PBEsol run on wurtzite HgS finished: conventional cell volume = 102.5 Å³, number of atoms in the cell = 4
r2SCAN+rVV10 run on Ru (space group Pm-3n) finished: unit cell volume (8 atoms) = 110.4 Å³, volume per atom = 13.80 Å³
PET-MAD-S 1.6 (machine-learned potential) run on tetragonal Sn2Si3Ge5 (space group #119) finished: unit-cell volume = 482.8 Å³, number of formula units Z = 2
HSE06 run on monoclinic La8Bi2As3PTe2 (space group #12) finished: unit cell volume (Z = 2) = 1019 Å³
PBE+D3(BJ)-ATM run on tetragonal AlSb (space group #119) finished: unit-cell volume (Z = 2) = 116.6 Å³
r2SCAN+rVV10 run on triclinic MoWCoNi2Si4 (space group #1) finished: unit cell volume = 124.2 Å³, number of formula units Z = 1
SevenNet-0 (machine-learned potential) run on rhombohedral Cd4ZnS4Se (space group #160) finished: volume of the conventional unit cell (hexagonal axes, 30 atoms) = 770.5 Å³
PBEsol run on orthorhombic CoAgCu6 (space group #25) finished: unit cell volume (Z = 1) = 95.59 Å³
PET-OMAD-S (machine-learned potential) run on Ta2Ti2CN (space group P3m1) finished: cell volume V = 77.56 Å³, number of formula units Z = 1
PBEsol run on orthorhombic ordered In0.5Al0.5Sb (space group #26) finished: unit cell volume = 252.8 Å³, number of atoms in the cell = 8
MACE-MPA-0 (machine-learned potential) run on hexagonal TaGe (space group #194) finished: volume of the unit cell = 87.26 Å³, number of atoms in the cell = 4, volume per atom = 21.81 Å³
r2SCAN+D3(BJ) run on monoclinic Sb6S2Te7 (space group #12) finished: volume of the conventional unit cell (Z = 2) = 931.0 Å³
r2SCAN+U run on triclinic MgV4O8F4 (space group #1) finished: volume of the unit cell = 210.8 Å³, number of atoms in the cell = 17, volume per atom = 12.40 Å³
r2SCAN+rVV10 run on trigonal ScAlSiTe (space group #164) finished: unit cell volume (8 atoms) = 188.6 Å³
r2SCAN+rVV10 run on orthorhombic Zn(NH3)CN2 (space group #33) finished: volume of the conventional unit cell = 344.0 Å³, number of formula units Z = 4
r2SCAN+D4 run on monoclinic As2O3 (space group #7) finished: volume of the unit cell = 319.6 Å³, number of atoms in the cell = 20
r²SCAN run on RbBiSc2O6 (space group R-3) finished: volume of the conventional unit cell (hexagonal axes, 30 atoms) = 547.2 Å³, volume per atom = 18.24 Å³
r2SCANh run on triclinic Mg8Cd15ZnS24 (space group #1) finished: cell volume (Z = 1) = 1156 Å³, volume per atom = 24.09 Å³
PBEsol run on tetragonal TaNbN (space group #129) finished: unit-cell volume (Z = 2) = 77.08 Å³, volume per atom = 12.85 Å³
PBE run on TaSiC2 (space group P3m1) finished: cell volume V (8 atoms) = 99.02 Å³
PET-OMAD-S (machine-learned potential) run on ZnGaAlO4 (space group Imma) finished: volume of the conventional unit cell (28 atoms) = 277.9 Å³
r²SCAN run on monoclinic In4Al5GaAs8Bi2 (space group #5) finished: volume of the conventional unit cell (40 atoms) = 1068 Å³
r²SCAN run on triclinic Sc13In2 (space group #2) finished: unit cell volume = 365.4 Å³, number of atoms in the cell = 15
SCAN run on cubic BAs (space group F-43m) finished: volume of the conventional unit cell (8 atoms) = 108.9 Å³, volume per atom = 13.61 Å³